Computed values

| formula | space group | theory | result |
|---|---|---|---|
| Sn₄Ni₃Co₃TeS₃ | Cm, monoclinic | PBEsol | conventional cell volume 447.7 Å³; number of atoms in the cell 28 |
| double perovskite MoZnBa₂O₆ | - | PBEsol | conventional cell volume (40 atoms) 523.6 Å³ |
| GeSi₁₁ | P4̄m2, tetragonal | Tersoff (force field) | conventional cell volume 242.8 Å³; number of atoms in the cell 12 |
| Ca2PbSnO6 | Pmm2 | PBE | conventional cell volume 157.4 Å³; number of atoms in the cell 10 |
| SnBaS₃ | Cmcm, orthorhombic | HSE12+SOC | conventional cell volume (20 atoms) 489.3 Å³ |
| TaCs₃O₈ | I4̄2m, tetragonal | LDA | conventional cell volume (Z = 2) 416.2 Å³; volume per atom 17.34 Å³ |
| Ag₃Sb | P6₃/mmc, hexagonal | r2SCAN | conventional cell volume (8 atoms) 155.4 Å³ |
| Al₂GaAg₂LiO₆ | R3̄m, rhombohedral | r2SCAN | conventional cell volume (hexagonal axes, 36 atoms) 370.4 Å³ |
| MoHfN₂ | P6̄m2, hexagonal | PET-OMAD-S (machine-learned potential) | conventional cell volume (Z = 1) 42.10 Å³ |
| hcp Ag | P63/mmc | PET-OMat-S (machine-learned potential) | conventional cell volume 35.70 Å³; number of atoms in the cell 2 |
| ZnCl2 | Pna21 | r2SCAN+D4 | conventional cell volume (Z = 4) 296.9 Å³ |
| Pb₃PtBa | I4mm, tetragonal | PBEsol | conventional cell volume 292.1 Å³; number of formula units Z 2 |
| Na₂Te₅ | C2/m, monoclinic | PET-MAD-S 1.6 (machine-learned potential) | conventional cell volume 469.0 Å³; number of formula units Z 2 |
| ordered HfTa₀.₅Nb₀.₅Ge | Immm, orthorhombic | r2SCAN | conventional cell volume 218.9 Å³; number of atoms in the cell 12 |
| GaAlAs₂ | Cm, monoclinic | MACE-MPA-0 (machine-learned potential) | conventional cell volume 566.9 Å³; number of formula units Z 6 |
| half-Heusler CoTiAs | - | r2SCAN | conventional cell volume 172.4 Å³; number of atoms in the cell 12 |
| K2YCuSb2 | P-4m2 | r2SCAN | conventional cell volume (Z = 1) 191.6 Å³ |
| Sr4BiO7 | P21 | r2SCAN+rVV10 | conventional cell volume (24 atoms) 383.3 Å³ |
| FeCo₃ | Pm3̄m, cubic | WC | conventional cell volume (4 atoms) 42.70 Å³ |
| ordered In₀.₂₅Ga₀.₇₅P₀.₇₅As₀.₂₅ | Cm, monoclinic | GFN1-xTB (tight binding) | conventional cell volume (16 atoms) 373.6 Å³ |
| hafnium germanate (HfGeO₄) | Cmmm, orthorhombic | LDA | conventional cell volume (12 atoms) 129.5 Å³; volume per atom 10.79 Å³ |
| SeI2 | P42/mnm | LDA | conventional cell volume (Z = 2) 230.5 Å³ |
| ordered CdGeAs₀.₅P₁.₅ | C2, monoclinic | r2SCAN | conventional cell volume (16 atoms) 369.9 Å³ |
| ordered In₀.₂Ga₀.₈P₀.₈Sb₀.₂ | Imm2, orthorhombic | r2SCAN | conventional cell volume (20 atoms) 454.9 Å³; volume per atom 22.74 Å³ |